DFT results

With DFT (r2SCAN), we obtain for migration of the bromine vacancy in rock-salt RbBr (+1 charge state) a migration barrier (one hop, over the shortest distance, 4.90 Å) of 0.63 eV.
Calculations on Sb on Te's site in YAlTeO6 (P-31c) with r²SCAN with HSE06 band edges (remark: further charges may be stable) yield an emission width at 300 K (electron capture at charge 0) of 0.72 eV.
With r²SCAN+rVV10, we obtain for Ba2BiTaS6 (C2/m) an energy above hull of 82 meV/atom, a cohesive energy of 4.87 eV/atom, a density of 5.50 g/cm³ and a formation energy with spin-orbit coupling of -1.453 eV/atom.
With DFT (r2SCAN), we obtain for Au5Ga (P21/m) an interband ε2 (0.5 eV) of 149, an interband ε2 (0.75 eV) of 81, an interband ε2 (1 eV) of 43, an interband ε2 (1.25 eV) of 26, an interband ε2 (1.5 eV) of 19 and an interband ε2 (2 eV) of 11.